Computed values

compound  symmetry  functional  remark  result
rhombohedral ZnSiSe3  #161  PBE  -  unit cell volume (hexagonal axes, 30 atoms) 627.9 Å³
tetragonal CsBaBi2  #123  r2SCAN  -  unit cell volume 182.6 Å³; number of atoms in the cell 4
GaAlP2  Pmc21  PBEsol  -  unit cell volume 162.4 Å³; number of atoms in the cell 8; volume per atom 20.30 Å³
tetragonal Ta4Pt  #87  EAM (force field)  -  unit cell volume 178.0 Å³; number of formula units Z 2
trigonal Si2CGe  #156  PBE+D3(BJ)  -  unit cell volume (Z = 1) 60.20 Å³
rhombohedral CuBiSe2  #166  PBEsol  -  unit cell volume (hexagonal axes, Z = 3) 258.6 Å³
cubic SrCaTi2O6  #225  LAK  -  unit cell volume (40 atoms) 479.2 Å³
orthorhombic Pt6SnBi  #63  PBEsol  -  unit cell volume (32 atoms) 549.4 Å³; volume per atom 17.17 Å³
ε-titanium dihydride  #139  RPBE  -  unit cell volume (6 atoms) 44.10 Å³
tetragonal FeSnSi  #139  r2SCAN  -  unit cell volume 190.1 Å³; number of formula units Z 4; volume per atom 15.84 Å³
B2 VRu  #221  PET-OMAD-S (machine-learned potential)  -  unit cell volume 26.18 Å³; number of formula units Z 1
Zr2PdSi2  Immm  BEEF-vdW  -  unit cell volume 171.9 Å³; number of formula units Z 2
orthorhombic ThTlAuS3  #63  PET-OMat-S (machine-learned potential)  -  unit cell volume 660.0 Å³; number of atoms in the cell 24
monoclinic Ga4SnS7  #7  r²SCAN+D3  -  unit cell volume (Z = 2) 549.6 Å³
pyrochlore Y2Pt2O7  -  r²SCAN+rVV10  -  unit cell volume 1048 Å³; number of atoms in the cell 88
orthorhombic MgZnBe3Se3S2  #36  r²SCAN+rVV10  -  unit cell volume (40 atoms) 740.4 Å³
orthorhombic Sr2Mo2N5  #25  r2SCAN  -  unit cell volume (Z = 1) 138.5 Å³
orthorhombic YAuTi2O6  #31  MACE-MPA-0 (machine-learned potential)  -  unit cell volume (20 atoms) 244.9 Å³; volume per atom 12.24 Å³
hexagonal ZrMoS4  #187  GFN1-xTB (tight binding)  doubtful: it relaxed to a cell whose proportions differ from the given one's by over 8%  unit cell volume (6 atoms) 116.8 Å³; volume per atom 19.47 Å³
orthorhombic TaOS  #31  PBE  -  unit cell volume (6 atoms) 94.46 Å³; volume per atom 15.74 Å³
trigonal Pt2In3  #164  r2SCAN  -  unit cell volume 100.9 Å³; number of formula units Z 1
Na2Cu2PuS4  C2/m  r2SCAN  -  unit cell volume (18 atoms) 358.0 Å³
tetragonal CaIr2Si2  #139  r²SCAN+rVV10  -  unit cell volume 165.2 Å³; number of formula units Z 2
tetragonal barium titanium oxide  #99  MACE-MPA-0 (machine-learned potential)  -  unit cell volume (Z = 1) 67.17 Å³